Computed values

Formula, Symmetry, Theory, Result
PbS, Cmcm, r²SCAN+rVV10 and r²SCAN, electron Frohlich coupling 1.27; electron polaron binding 34 meV; hole Frohlich coupling 1.02; hole polaron binding 25 meV; hole polaron mass 0.29 m_e; mean longitudinal polar phonon 25 meV
rooseveltite (BiAsO4), -, DFT (r2SCAN), electron Frohlich coupling 2.98; electron polaron binding 138 meV; electron polaron mass 1.3 m_e; hole Frohlich coupling 5.88; mean longitudinal polar phonon 45 meV
CuPS3, C2/m, DFT (r2SCAN), electron Frohlich coupling 0.631; electron polaron binding 27 meV; electron polaron mass 1.0 m_e; hole Frohlich coupling 0.756; hole polaron binding 32 meV; hole polaron mass 1.7 m_e
TlSrVO4, P212121, DFT (r2SCAN), electron Frohlich coupling 5.57; hole Frohlich coupling 4.79; hole polaron binding 196 meV; mean longitudinal polar phonon 38 meV
SiP, C2/m, r²SCAN+rVV10 and r²SCAN, electron Frohlich coupling 0.113; electron polaron binding 5.9 meV; electron polaron mass 0.47 m_e; hole Frohlich coupling 0.164; hole polaron binding 8.7 meV; mean longitudinal polar phonon 53 meV
gamma-Sn3N4, -, DFT (r2SCAN), electron Frohlich coupling 0.333; electron polaron binding 27 meV; electron polaron mass 0.13 m_e; mean longitudinal polar phonon 80 meV
La3AuSiS7, P63, DFT (r2SCAN), electron Frohlich coupling 1.78; electron polaron binding 57 meV; electron polaron mass 1.4 m_e; mean longitudinal polar phonon 31 meV
K2PtCl4, P4/mmm, r²SCAN+rVV10 and r²SCAN, electron Frohlich coupling 3.99; electron polaron binding 84 meV; mean longitudinal polar phonon 20 meV
pyrochlore Hg2Sb2O7, -, DFT (r2SCAN), electron Frohlich coupling 0.878; electron polaron binding 49 meV; electron polaron mass 0.20 m_e
monetite (CaHPO4), P1, DFT (r2SCAN), electron Frohlich coupling 2.79; electron polaron binding 197 meV; electron polaron mass 0.95 m_e; hole Frohlich coupling 13.7; mean longitudinal polar phonon 68 meV
Hf2ZrPt4Sb4, I-42m, DFT (r2SCAN), electron Frohlich coupling 0.170; electron polaron binding 3.8 meV; electron polaron mass 0.55 m_e; mean longitudinal polar phonon 22 meV
SrBi6O4(PO4)4, P-1, DFT (r2SCAN), electron Frohlich coupling 5.64; mean longitudinal polar phonon 47 meV
Ba4PtO6, R-3c, DFT (r2SCAN), electron Frohlich coupling 5.01; electron polaron binding 219 meV; hole Frohlich coupling 3.75; hole polaron binding 161 meV; hole polaron mass 3.4 m_e; mean longitudinal polar phonon 41 meV
La(CN2)Cl, P21/m, DFT (r2SCAN), electron Frohlich coupling 5.05; electron polaron binding 231 meV; mean longitudinal polar phonon 43 meV
Sr2PbO4, Pbam, DFT (r2SCAN), electron Frohlich coupling 1.64; electron polaron binding 91 meV; electron polaron mass 0.54 m_e; hole Frohlich coupling 4.97; hole polaron binding 292 meV; mean longitudinal polar phonon 54 meV
SrZr3O4F6, Fm-3m, DFT (r2SCAN), electron Frohlich coupling 17.0; hole Frohlich coupling 23.8; mean longitudinal polar phonon 62 meV
Al5O6(BO3), Cmc21, DFT (r2SCAN), electron Frohlich coupling 2.09; electron polaron binding 194 meV; electron polaron mass 0.75 m_e; hole Frohlich coupling 10.8; mean longitudinal polar phonon 90 meV
Rb2PtH6, Fm-3m, DFT (r2SCAN), electron Frohlich coupling 4.18; electron polaron binding 107 meV; electron polaron mass 1.9 m_e; mean longitudinal polar phonon 24 meV
Ba2Ca2P2O, I4/mmm, r²SCAN+rVV10 and r²SCAN, electron Frohlich coupling 1.03; electron polaron binding 37 meV; electron polaron mass 0.32 m_e; hole Frohlich coupling 1.25; hole polaron binding 45 meV; hole polaron mass 0.49 m_e
RhSi3P2, P1, DFT (r2SCAN), electron Frohlich coupling 0.103; electron polaron binding 4.1 meV; electron polaron mass 0.32 m_e; hole Frohlich coupling 0.117; hole polaron binding 4.7 meV; hole polaron mass 0.54 m_e
Zn3BeO4, Pmn21, DFT (r2SCAN), electron Frohlich coupling 1.06; electron polaron binding 84 meV; electron polaron mass 0.36 m_e; hole Frohlich coupling 2.69; hole polaron binding 216 meV; hole polaron mass 3.4 m_e
CaZnSi2N4, I-4, DFT (r2SCAN), electron Frohlich coupling 1.01; electron polaron binding 75 meV; electron polaron mass 0.43 m_e; hole Frohlich coupling 3.27; hole polaron binding 252 meV; hole polaron mass 7.3 m_e
NaY3SiS7, P63, DFT (r2SCAN), electron Frohlich coupling 1.79; electron polaron binding 66 meV; electron polaron mass 1.3 m_e; hole Frohlich coupling 2.39; hole polaron binding 88 meV; hole polaron mass 2.7 m_e
Na2Mg(SeO4)2·2H2O, P-1, DFT (r2SCAN), electron Frohlich coupling 3.13; electron polaron binding 176 meV; electron polaron mass 1.1 m_e; mean longitudinal polar phonon 54 meV
NaMg4V3O12, I-42d, DFT (r2SCAN), electron Frohlich coupling 8.91; hole Frohlich coupling 7.41; mean longitudinal polar phonon 74 meV
CsCl-type KI, -, r²SCAN+rVV10 and r²SCAN, electron Frohlich coupling 2.93; electron polaron binding 50 meV; electron polaron mass 0.54 m_e; hole Frohlich coupling 5.56; mean longitudinal polar phonon 16 meV
BaAg2SiSe3S, P1, r²SCAN+rVV10 and r²SCAN, electron Frohlich coupling 0.967; electron polaron binding 19 meV; electron polaron mass 0.28 m_e; hole Frohlich coupling 1.23; hole polaron binding 24 meV; hole polaron mass 0.48 m_e
Sr3(BO3)2, Pnnm, DFT (r2SCAN), electron Frohlich coupling 2.85; electron polaron binding 159 meV; electron polaron mass 0.96 m_e; hole Frohlich coupling 6.83; mean longitudinal polar phonon 54 meV
MgCd2ZnO4, Imma, DFT (r2SCAN), electron Frohlich coupling 1.03; electron polaron binding 66 meV; electron polaron mass 0.25 m_e; hole Frohlich coupling 2.50; hole polaron binding 164 meV; mean longitudinal polar phonon 63 meV
LaV3O9, C2221, DFT (r2SCAN), electron Frohlich coupling 5.43; electron polaron binding 314 meV; electron polaron mass 16 m_e; hole Frohlich coupling 6.45; mean longitudinal polar phonon 54 meV
PdSeO3, P21/m, r²SCAN+rVV10 and r²SCAN, electron Frohlich coupling 1.52; electron polaron binding 92 meV; hole Frohlich coupling 1.44; hole polaron binding 88 meV; hole polaron mass 2.8 m_e
Be2Sn2AsP3, C2, DFT (r2SCAN), electron Frohlich coupling 0.200; electron polaron binding 7.7 meV; electron polaron mass 0.36 m_e; hole Frohlich coupling 0.171; hole polaron binding 6.7 meV; mean longitudinal polar phonon 39 meV